Computed values

At the r2SCAN level, monoclinic In2O3 (indium sesquioxide) in No. 12 (-3% [100] uniaxial strain) shows a lowest Γ-point phonon frequency excluding acoustic modes (imaginary reported as negative) of 61.23 cm^-1.
According to SevenNet-0 (machine-learned potential), CaZnO2 in I41/amd has a C44 of 40.02 GPa, a Hill-averaged Poisson ratio of 0.322, a polycrystalline P-wave velocity of 6.242 km s⁻¹, a transverse acoustic velocity vT in polycrystalline form of 3.201 km s⁻¹ and a θD from elastic constants of 464.4 K.
According to r2SCAN+U+rVV10 shifted to the HSE06 gap, monoclinic Co2Fr6O5 in No. 8 has a long-wavelength refractive index of 1.98, an ion-clamped dielectric constant of 3.91, an index of refraction at 589 nm of 2.06, a zero-frequency electronic birefringence Δn(0) of 0.048, a birefringence (λ = 589 nm) of 0.071 and an optical absorption edge at 1 μm⁻¹ (direct transitions only) of 2.70 eV.
At the r2SCAN level, a N–F defect pair (N_O–F_O) in α-aluminium oxide in No. 167 shows a metastable (-/2-) CTL above the VBM of 6.54 eV.
At the optPBE-vdW level, neutral interstitial Te in rhombohedral La8GeTe4S3 in No. 166 (32 atoms per supercell) shows a N(E) within ~0.4 eV of EF of 0.467 states/eV per atom.
According to PBEsol, monoclinic La4GeBiTe2 in No. 10 has a lattice parameter a of 7.818 Å, a length of lattice vector b of 4.513 Å and a unit-cell parameter c of 7.864 Å.
According to HSE06, triclinic Cs2PSe5 in No. 2 has a calculated direct band gap of 2.46 eV.
At the r2SCAN level, tetragonal GaCu3Ca2Ge4 in No. 115 shows an unscreened intraband plasma energy of 4.85 eV, a minimum unscreened ħω_p over polarizations of 2.05 eV, an energy of the lowest plasmon mode of 14.74 eV, a solar absorptance of an opaque sample of 44 %, a luminous transmittance T_lum for a 10 nm thin film of 26 % and a width of the energy range where the principal components of Re ε differ in sign of 0.13 eV.
According to r2SCAN, the (11-20) surface of Nb4V2Mo3 in P-3m1 (6.7 Å film) has a work function φ of 4.67 eV.
At the r2SCAN level, tetragonal FeMoNb4 in No. 123 shows a density of states at the Fermi level of 0.67 per eV per atom.
At the r2SCAN+U level, a random solid solution of YTi0.25Al0.75O3 in No. 62 shows an energy of mixing of 14.5 meV atom⁻¹, an enthalpic interaction parameter of 0.386 eV per shared site, a net spin magnetization of 0.05 μ_B/atom, a mass per unit volume of 5.31 g/cm³ and an excess volume relative to Vegard's law of 0.5 %.
At the r2SCAN level, the (211) surface plane of cubic Li4SiSb3 in No. 229 (remark: perhaps lowered by a distortion) shows an E_surf of 0.09 J m-2.